First-principles data

1. mercury chloride (Hg3Cl2) in #139: r²SCAN+rVV10 unit-cell volume 316.6 Å³, number of atoms in the cell 10, volume per atom 31.66 Å³
2. lanthanum iridium silicide (LaIrSi3) in #107: PBE unit cell volume (Z = 2) 182.9 Å³, volume per atom 18.29 Å³
3. NiAs-type BaO in P63/mmc: HSE06 cell volume V (Z = 2) 81.61 Å³
4. Pd4Cu2InGa in I4/mmm: PET-OMat-S (machine-learned potential) unit cell volume 239.8 Å³, number of formula units Z 2
5. anatase-type stannic oxide: rigid-ion Morse (force field) volume of the unit cell 158.7 Å³, number of atoms in the cell 12, volume per atom 13.23 Å³
6. Ba2Ag(PO4)2 in #12: r²SCAN+rVV10 cell volume V (Z = 2) 426.7 Å³
7. Sr2CrF6 in Immm: r²SCAN+U cell volume (18 atoms) 263.7 Å³
8. cesium indium phosphide (Cs2InP) in #38: r²SCAN+rVV10 volume of the unit cell (Z = 2) 324.8 Å³, volume per atom 40.60 Å³
9. ferrous oxide in #119: r²SCAN+U volume of the conventional unit cell (4 atoms) 47.92 Å³
10. ReSTe in #160: PBE+D3(BJ) cell volume V (hexagonal axes, 9 atoms) 180.7 Å³, volume per atom 20.08 Å³
11. LuZnAsO in #166: HSE06 volume of the conventional unit cell (hexagonal axes, 24 atoms) 406.7 Å³
12. ZrIrSb in F-43m: HSEsol unit cell volume 245.4 Å³, number of formula units Z 4
13. intermetallic RhPtZnAl in #216: r2SCAN unit-cell volume (Z = 4) 218.4 Å³
14. cobalt aluminide in #187: PBEsol unit cell volume 23.72 Å³, number of atoms in the cell 2
15. scandium copper silicide (Sc2CuSi2) in #127: r2SCAN unit cell volume 165.5 Å³, number of atoms in the cell 10
16. CaPbTe2 in P4/mmm: LDA unit cell volume (Z = 1) 125.6 Å³